DFT results

Calculations on Ca2RhPd3Sb4 [P-4m2] with DFT (r2SCAN) yield a principal EFG component V_zz at the Ca site of 0.40 ×10²¹ V/m², a Ca-site field-gradient asymmetry parameter of 0.81, a magnitude of the Ca quadrupole coupling constant of 0.390 MHz, a maximum calcium nuclear quadrupole resonance (NQR) frequency of 0.078 MHz, a principal EFG component V_zz at the Rh site of -0.44 ×10²¹ V/m² and a Rh-site field-gradient asymmetry parameter of 0.00.

With r²SCAN+rVV10, we obtain for Ag2MgSnTe4 (silver magnesium tin telluride) [#121] a ΔE_hull of 42 meV atom⁻¹, an E_coh per atom of 3.04 eV/atom, a density ρ of 5.46 g cm⁻³ and a formation energy per atom including spin-orbit coupling of -0.334 eV/atom.